First-principles data

When monoclinic KSbSe2 (C2/c) is calculated with r2SCAN, the mean distance from the Se site to its 2 nearest neighbours is 2.745 Å.